Simulation summary

formula, space group, system, method, remark, result, experiment
P42/mnm ZnSb2O6(100) on R-3c TeO3(10-11), -, -, r2SCAN+rVV10, -, work per unit area to separate the interface into two free surfaces 2.11 J m-2; shortest interfacial contact distance 1.90 Å; interface dipole (ID) -1.27 eV, -
CaNb2Rh3 intermetallic, No. 123, -, DFT (r2SCAN), "metallic, and in good metals electrons carry most of the heat", K/μ 4.69; longitudinal sound velocity 3.92 km/s; transverse wave speed c_T 1.60 km/s; average elastic wave velocity v_m 1.81 km/s; characteristic Debye temperature Θ 207 K; minimum lattice thermal conductivity 0.59 W/m·K, -
Ti2IrB2 (titanium iridium boride), No. 127, -, DFT (r2SCAN), -, real part of the dielectric function at 633 nm 3.6; imaginary dielectric function ε_2(633 nm) 23, -
Rb2MgCl2Br2, No. 139, "(100) surface, slab thickness = 12.5 Å", DFT (PBEsol), -, surface formation energy 0.21 J m-2, -
Ba2CrF6 (barium chromium fluoride), No. 64, -, r2SCAN+U, has imaginary modes; without LO-TO splitting, highest Γ-point phonon frequency 524 1/cm, -
C4H6, C2/m, -, HISS, -, calculated min. direct gap 6.894 eV, -
C16H32CuN14O6, P-1, -, r2SCAN+rVV10, -, energy separation to the next valence band of the same spin 1.08 eV; absolute energy difference between the majority- and minority-spin VBMs 0.55 eV, -
NpCl6 (neptunium chloride), No. 148, -, r2SCAN+rVV10, -, mean net atomic charge of Np from Bader analysis 2.37 e; mean net atomic charge of Cl from Bader analysis -0.40 e, -
Gd3ZnAlS7 (gadolinium zinc aluminum sulfide), No. 173, -, Boltzmann equation in r2SCAN, -, coherence fraction κ_C/(κ_P + κ_C) at 300 K from r2SCAN BTE calculations 15.21 %; average frequency-normalised phonon broadening at 300 K at the r2SCAN level 2.0 %, -
TiTaV2O6 (titanium tantalum vanadium oxide), No. 1, at a temperature of 300 K, r2SCAN+U, -, median heat-carrier MFP 85 nm; median heat-carrier speed 3.3 km/s; median relaxation time of heat-carrying phonons 21 ps, -
PtS2/ZrSeS van der Waals heterostructure, -, -, HSE06 with r2SCAN's spin-orbit shift, -, calculated band gap of the bottom layer 1.376 eV; calculated band gap of the top layer 2.621 eV, -
lithium metaniobate, No. 160, -, DFT (r2SCAN), -, conduction-band density-of-states effective mass 3.2 m_0; effective DOS N_c (T = 300 K) 1.5e+20 per cm³; energy separation between the two lowest conduction bands 0.00 eV; effective mass (holes) 1.8 m_0; valence band DOS mass 1.8 m_0; hole effective density of states (Nv) at 300 K 6.1e+19 per cm³, -
BaCu2Si2 (barium copper silicide), No. 139, -, DFT (r2SCAN), -, Im ε_inter at ħω = 3 eV 11; Im ε_inter at ħω = 5 eV 7.1, -
muriate of potash, -, -, r2SCAN+rVV10, -, formation energy -2.29 eV/atom, formation enthalpy -436.75 kJ/mol (298.15 K)
ScHf4Ti intermetallic, No. 5, -, DFT (r2SCAN), -, resistivity–mean free path product along the worst axis 23.8 ×10⁻¹⁶ Ω m², -
Co5RhO8 (cobalt rhodium oxide), No. 166, -, r2SCAN+U and HSE06, -, static dielectric constant 9.2, -
Na2U2O7, C2/m, -, DFT (r2SCAN), -, calculated band gap 2.02 eV, -
Bi4Sb2S3, No. 164, +1.5% isotropic strain within the (0001) plane, PET-OMat-S+D3(BJ) (machine-learned potential), -, lowest optical-branch frequency at the BZ center (negative for an imaginary mode) 23.00 1/cm, -
Y3Pt4Ge4, Immm, -, DFT (r2SCAN), "metallic, and in good metals electrons carry most of the heat", K/μ 1.95; longitudinal sound velocity 4.70 km/s; transverse wave speed c_T 2.59 km/s; average elastic wave velocity v_m 2.89 km/s; characteristic Debye temperature Θ 325 K; minimum lattice thermal conductivity 0.78 W/m·K, -
monoclinic hafnium dioxide, No. 14, silicon–vacancy defect pair (Si_Hf–V_Hf), DFT (r2SCAN), Si_Hf–v_Hf can rearrange into a lower defect, metastable E(−/2−) - E_VBM 0.83 eV; metastable E(2−/3−) - E_VBM 0.56 eV, -
AmTiSi3O9, P-6c2, -, r2SCAN+U, -, Si 3p electron count per atom (filled states) 0.9; centre of gravity of the occupied Si 3p states with respect to the Fermi energy -7.94 eV; O 2p electron count per atom (filled states) 5.1; centre of gravity of the occupied O 2p states with respect to the Fermi energy -6.16 eV, -
spinel CdSc2Se4, -, indium at the cadmium position (In_Cd), r2SCAN+rVV10 with HSE06 band edges, -, E(+/0) - E_VBM 1.34 eV; E_CBM - E(+/0) 0.01 eV, -
K4IBr3, Pm-3m, -, hybrid DFT (HSE06), -, calculated minimum direct band gap 5.40 eV; calculated band gap including spin-orbit coupling 5.13 eV; calculated min. direct gap (incl. SOC) 5.13 eV, -
Cs4Bi2CdCl12, R-3m, -, r2SCAN+rVV10 and r2SCAN, -, Fröhlich coupling constant α for holes 6.35; effective LO phonon energy ħω_LO 21 meV, -